Computed values

We ran DFT-LDA on BiInSb2Te6 [R3m] and found that its cell volume (hexagonal axes) is 938.4 Å³, its number of formula units Z is 3 and its volume per atom is 31.28 Å³.
When CuCdHgAs₂O₈ [P1] is calculated with DFT (r2SCAN), the cell volume is 180.2 Å³ and the number of formula units Z is 1.
When orthorhombic perovskite NaZnF₃ is calculated with CHGNet 0.3.0+D3(BJ) (machine-learned potential), the cell volume (20 atoms) is 237.5 Å³.
We ran vdW-DF-cx on PdNiIn₂ [P4/mmm] and found that its cell volume (4 atoms) is 65.74 Å³ and its volume per atom is 16.44 Å³.
We ran DFT (r2SCAN) on Nb₈Ru₃Zn [P4/mmm] and found that its cell volume is 199.0 Å³, its number of formula units Z is 1 and its volume per atom is 16.58 Å³.
We ran r²SCAN+D3(BJ) on Rb2Li2Cd2Se3S [C2] and found that its cell volume is 512.9 Å³ and its number of formula units Z is 2.
We ran DFT (r2SCAN) on Ti₅AlC₂ [P6̄m2] and found that its cell volume (Z = 1) is 112.4 Å³ and its volume per atom is 14.06 Å³.
When K₅GdO₄ [Pmmn] is calculated with DFT (r2SCAN), the cell volume is 446.4 Å³ and the number of formula units Z is 2.
We ran r²SCAN+rVV10 on PON [Cc] and found that its cell volume (Z = 4) is 146.8 Å³.
When 2H-YCuO₂ is calculated with SevenNet-l3i5 (machine-learned potential), the cell volume (Z = 2) is 125.9 Å³.
We ran r²SCAN+rVV10 on ScSn₃Bi₅ [P6̄m2] and found that its cell volume (Z = 1) is 277.9 Å³.
We ran optB88-vdW on body-centered cubic Ag and found that its cell volume (2 atoms) is 36.72 Å³.